Computed values

AgMo(SO4)2 (space group C2/m) was studied in r²SCAN+U, where its principal EFG component Vzz at the Ag site equals -5.72 ×10²¹ V/m², its EFG asymmetry parameter η at the Ag site equals 0.61, its principal EFG component Vzz at the Mo site equals -1.23 ×10²¹ V/m², its EFG asymmetry parameter η at the Mo site equals 0.86, its Mo quadrupolar coupling magnitude equals 0.652 MHz and its maximum molybdenum nuclear quadrupole resonance (NQR) frequency equals 0.176 MHz. Within r²SCAN+rVV10, C20H18 (space group C2) (+3.6% biaxial strain in the (001) plane, other dimensions held) is found to have an electron effective mass m* of 3.99 m_0. SrMgZnF₆ (space group P3̄1c) (absolute temperature 300 K) was studied in DFT (r2SCAN), where its frequency at which the normalised accumulated lattice thermal conductivity reaches 50% equals 55 cm-1 and its frequency at which the normalised accumulated lattice thermal conductivity reaches 90% equals 133 cm-1. Within PET-OMat-S (machine-learned potential), CoPdAuAgSn₄ (space group Cm) (remark: without LO-TO splitting) is found to have a highest Γ-point phonon frequency of 199 cm-1.